DFT results

According to PBEsol+DMFT, NiCu6Zn (P4/mmm) has a Sommerfeld coefficient γ of 9.488 mJ/(mol K²). According to PBEsol+DMFT, LaMnRuP2 (I-4m2) has a Sommerfeld coefficient γ of 11.460 mJ/(mol K²). According to PBEsol+DMFT, a (1 0 0) slab of MgCo2B2 (I4/mmm) (3.4 Å thick film) has a Sommerfeld coefficient γ of 9.870 mJ/(mol K²). At the PBEsol+DMFT level, MgSc2Ni (P4/mmm) shows a Sommerfeld coefficient γ of 8.400 mJ/(mol K²). According to PBEsol+DMFT, La3Ni2 (Fmmm) has a Sommerfeld coefficient γ of 16.680 mJ/(mol K²). According to PBEsol+DMFT, VMo2N3 (R32) has a Sommerfeld coefficient γ of 9.390 mJ/(mol K²). At the PBEsol+DMFT level, vanadium monoboride (VB) (Pnma) shows a Sommerfeld coefficient γ of 1.438 mJ/(mol K²). At the PBEsol+DMFT level, Fe3CoMn2 (C2/m) shows a Sommerfeld coefficient γ of 49.068 mJ/(mol K²). At the PBEsol+DMFT level, nickel disilicide (NiSi2) (Fm-3m) shows a Sommerfeld coefficient γ of 2.106 mJ/(mol K²). According to PBEsol+DMFT, CoNiW2P4 (P-3m1) has a Sommerfeld coefficient γ of 7.488 mJ/(mol K²). According to PBEsol+DMFT, NiCu4Ag2Zn (P4/mmm) has a Sommerfeld coefficient γ of 11.304 mJ/(mol K²). At the PBEsol+DMFT level, Sc2MnAg (P4/mmm) shows a Sommerfeld coefficient γ of 19.696 mJ/(mol K²).